Calculated properties

r²SCAN with HSE06 band edges run on orthorhombic zinc germanium nitride (Pna21), nitrogen antisite on the germanium site (NGe) finished: transition level above valence band (+1/0) = 1.77 eV, transition level below conduction band (+1/0) = 1.48 eV, transition level above valence band (0/-1) = 2.54 eV, transition level below conduction band (0/-1) = 0.71 eV
DFT-r2SCAN run on Ir2CuAl4 (R-3m) (remark: metallic, and in good metals electrons carry most of the heat) finished: bulk over shear modulus = 2.22, longitudinal sound speed = 5.56 km/s, transverse sound speed = 2.95 km/s, mean sound speed = 3.29 km/s, Debye temperature = 401 K, minimum lattice thermal conductivity = 1.1 W/(m K)